Q: What does r²SCAN give for La12MgGe5 (Immm)?
A: The lanthanum 5d occupation number per atom is 2.2, the occupied La 5d band center relative to the Fermi level is -1.32 eV, the lanthanum 4f occupation number per atom is 0.1, the occupied La 4f band center relative to the Fermi level is -1.09 eV, the germanium 4s occupation number per atom is 1.3 and the occupied Ge 4s band center relative to the Fermi level is -8.14 eV.

Task: estimate the r²SCAN result for HgZrTeO6 (P-31c).
Answer: tellurium 5p occupation number per atom 1.2, tellurium 5p band centre (filled states only, valence band top at zero) -5.35 eV, oxygen 2p occupation number per atom 5.0 and oxygen 2p band centre (filled states only, valence band top at zero) -2.42 eV

Task: estimate the r²SCAN result for MnFeGe (Pnma).
Answer: germanium 4p occupation number per atom 3.2 and occupied Ge 4p band center relative to the Fermi level -4.35 eV

Q: What does r2SCAN+rVV10 give for Ca2ScZrBi4 (P2/m)?
A: The scandium 3d occupation number per atom is 1.7, the occupied Sc 3d band center relative to the Fermi level is -1.43 eV, the zirconium 4d occupation number per atom is 2.8, the occupied Zr 4d band center relative to the Fermi level is -1.91 eV, the bismuth 6s occupation number per atom is 1.7 and the occupied Bi 6s band center relative to the Fermi level is -10.38 eV.

Q: What does r²SCAN give for Ba3Au8Sn3 (C2/m)?
A: The tin 5p occupation number per atom is 3.1 and the occupied Sn 5p band center relative to the Fermi level is -3.04 eV.

Q: What does r²SCAN give for Ta4VGe3 (I4/mcm)?
A: The tantalum 5d occupation number per atom is 4.1, the occupied Ta 5d band center relative to the Fermi level is -2.59 eV, the vanadium 3d occupation number per atom is 3.9, the occupied V 3d band center relative to the Fermi level is -1.77 eV, the germanium 4s occupation number per atom is 1.2 and the occupied Ge 4s band center relative to the Fermi level is -9.93 eV.

Task: estimate the r2SCAN+U+rVV10 result for K2AgMoBr6 (R-3m).
Answer: bromine 4p occupation number per atom 5.5 and bromine 4p band centre (filled states only, valence band top at zero) -2.11 eV

Task: estimate the r2SCAN+rVV10 result for Ni3PtSe8 (R-3m).
Answer: nickel 3d occupation number per atom 8.6, occupied Ni 3d band center relative to the Fermi level -2.94 eV, platinum 5d occupation number per atom 8.4, occupied Pt 5d band center relative to the Fermi level -4.44 eV, selenium 4p occupation number per atom 4.3 and occupied Se 4p band center relative to the Fermi level -3.61 eV

Task: estimate the r2SCAN+rVV10 result for NaRaTaSe4 (P21/m).
Answer: tantalum 5d occupation number per atom 3.7, selenium 4p occupation number per atom 4.8 and selenium 4p band centre (filled states only, valence band top at zero) -1.78 eV

Task: estimate the r2SCAN+rVV10 result for CsHgIBr2 (P21/m).
Answer: bromine 4p occupation number per atom 5.6 and bromine 4p band centre (filled states only, valence band top at zero) -1.22 eV

Q: What does r2SCAN+rVV10 give for YAuBi2 (P4/nmm)?
A: The bismuth 6p occupation number per atom is 3.4 and the occupied Bi 6p band center relative to the Fermi level is -3.06 eV.

Task: estimate the r²SCAN result for CaIn2F6 (C2/c).
Answer: indium 5s occupation number per atom 0.8, indium 5s band centre (filled states only, valence band top at zero) -3.82 eV, indium 5p occupation number per atom 0.8, indium 5p band centre (filled states only, valence band top at zero) -3.34 eV, fluorine 2p occupation number per atom 5.6 and fluorine 2p band centre (filled states only, valence band top at zero) -3.80 eV

Q: What does r²SCAN give for NbWRhIr (I-4m2)?
A: The iridium 5d occupation number per atom is 7.8 and the occupied Ir 5d band center relative to the Fermi level is -3.42 eV.

Task: estimate the r2SCAN+rVV10 result for C13H20ClGaN2O2 (P-1).
Answer: nitrogen 2p occupation number per atom 3.6, nitrogen 2p band centre (filled states only, valence band top at zero) -4.27 eV, hydrogen 1s occupation number per atom 0.7, hydrogen 1s band centre (filled states only, valence band top at zero) -5.14 eV, gallium 4s occupation number per atom 0.7 and gallium 4s band centre (filled states only, valence band top at zero) -7.56 eV

Task: estimate the r²SCAN result for Co2MnIn (P4/mmm).
Answer: indium 5p occupation number per atom 2.6 and occupied In 5p band center relative to the Fermi level -3.75 eV

Q: What does r2SCAN+U give for In2NpBr6 (P21/c)?
A: The bromine 4p occupation number per atom is 5.3 and the bromine 4p band centre (filled states only, valence band top at zero) is -2.08 eV.

Task: estimate the r²SCAN result for La3TaN4 (Pmn21).
Answer: lanthanum 5d occupation number per atom 1.5, occupied La 5d band center relative to the Fermi level -3.38 eV, lanthanum 4f occupation number per atom 0.2, occupied La 4f band center relative to the Fermi level -2.76 eV, tantalum 5d occupation number per atom 2.8 and occupied Ta 5d band center relative to the Fermi level -4.76 eV

Task: estimate the r²SCAN result for Mn2AlC (P63/mmc).
Answer: manganese 3d occupation number per atom 5.7, occupied Mn 3d band center relative to the Fermi level -2.76 eV, aluminum 3p occupation number per atom 2.4, occupied Al 3p band center relative to the Fermi level -3.79 eV, carbon 2p occupation number per atom 3.4 and occupied C 2p band center relative to the Fermi level -5.23 eV

Task: estimate the r²SCAN result for Sr2Mn3Bi2O2 (I4/mmm).
Answer: manganese 3d occupation number per atom 5.4, occupied Mn 3d band center relative to the Fermi level -3.98 eV, bismuth 6s occupation number per atom 1.8, occupied Bi 6s band center relative to the Fermi level -11.80 eV, bismuth 6p occupation number per atom 4.5 and occupied Bi 6p band center relative to the Fermi level -3.21 eV

Task: estimate the r2SCAN+rVV10 result for Sr3SnBi3 (Pnma).
Answer: tin 5s occupation number per atom 1.6, occupied Sn 5s band center relative to the Fermi level -7.59 eV, tin 5p occupation number per atom 2.6, bismuth 6s occupation number per atom 1.8, occupied Bi 6s band center relative to the Fermi level -10.95 eV and bismuth 6p occupation number per atom 4.3

Task: estimate the r2SCAN+rVV10 result for CsRb2Au3P2 (R-3m).
Answer: phosphorus 3p occupation number per atom 4.3 and phosphorus 3p band centre (filled states only, valence band top at zero) -2.12 eV

Q: What does r2SCAN+rVV10 give for Sr6RhIr (C2/m)?
A: The rhodium 4d occupation number per atom is 9.2, the occupied Rh 4d band center relative to the Fermi level is -1.48 eV, the iridium 5d occupation number per atom is 9.0 and the occupied Ir 5d band center relative to the Fermi level is -1.59 eV.

Task: estimate the r²SCAN result for Mn5Rh6In (Immm).
Answer: manganese 3d occupation number per atom 5.5, occupied Mn 3d band center relative to the Fermi level -2.80 eV, rhodium 4d occupation number per atom 8.5, occupied Rh 4d band center relative to the Fermi level -2.49 eV, indium 5s occupation number per atom 1.2 and occupied In 5s band center relative to the Fermi level -6.53 eV

Task: estimate the r²SCAN result for CaAgSn (P-6m2).
Answer: silver 4d occupation number per atom 9.8, occupied Ag 4d band center relative to the Fermi level -4.78 eV, tin 5s occupation number per atom 1.6, occupied Sn 5s band center relative to the Fermi level -7.21 eV, tin 5p occupation number per atom 3.7 and occupied Sn 5p band center relative to the Fermi level -1.87 eV

Task: estimate the r²SCAN result for ZrIrIn5 (P4/mmm).
Answer: indium 5p occupation number per atom 2.0 and occupied In 5p band center relative to the Fermi level -3.94 eV

Q: What does r2SCAN+rVV10 give for Y5Ge2Bi2 (Cmce)?
A: The yttrium 4d occupation number per atom is 2.0, the occupied Y 4d band center relative to the Fermi level is -2.44 eV, the germanium 4s occupation number per atom is 1.4, the occupied Ge 4s band center relative to the Fermi level is -8.64 eV, the germanium 4p occupation number per atom is 3.2 and the occupied Ge 4p band center relative to the Fermi level is -2.44 eV.

Q: What does r²SCAN give for Cs2RbScF6 (I4/m)?
A: The fluorine 2p occupation number per atom is 5.7 and the fluorine 2p band centre (filled states only, valence band top at zero) is -0.72 eV.

Task: estimate the r2SCAN+rVV10 result for BaZrP (P4/nmm).
Answer: barium 5p occupation number per atom 6.0, occupied Ba 5p band center relative to the Fermi level -14.15 eV, zirconium 4d occupation number per atom 3.3, occupied Zr 4d band center relative to the Fermi level -1.74 eV, phosphorus 3p occupation number per atom 4.3 and occupied P 3p band center relative to the Fermi level -3.08 eV

Q: What does r2SCAN+rVV10 give for La6As2SeS3 (C2/m)?
A: The lanthanum 5d occupation number per atom is 2.0, the lanthanum 4f occupation number per atom is 0.2, the occupied La 4f band center relative to the Fermi level is -2.41 eV, the arsenic 4s occupation number per atom is 1.4, the occupied As 4s band center relative to the Fermi level is -10.58 eV and the arsenic 4p occupation number per atom is 3.7.

Task: estimate the r²SCAN result for NaCu2(SeO4)2(OH)2 (C2/m).
Answer: oxygen 2p occupation number per atom 4.9 and oxygen 2p band centre (filled states only, valence band top at zero) -3.50 eV

Q: What does r²SCAN give for RaGeTeO6 (P-6c2)?
A: The tellurium 5p occupation number per atom is 1.3, the tellurium 5p band centre (filled states only, valence band top at zero) is -4.74 eV, the oxygen 2p occupation number per atom is 5.1 and the oxygen 2p band centre (filled states only, valence band top at zero) is -1.98 eV.

Q: What does r2SCAN+rVV10 give for Ba2Ca2BiSbN (I4mm)?
A: The barium 5p occupation number per atom is 6.0, the occupied Ba 5p band center relative to the Fermi level is -12.81 eV, the bismuth 6s occupation number per atom is 1.8, the occupied Bi 6s band center relative to the Fermi level is -9.46 eV, the bismuth 6p occupation number per atom is 4.7 and the occupied Bi 6p band center relative to the Fermi level is -0.83 eV.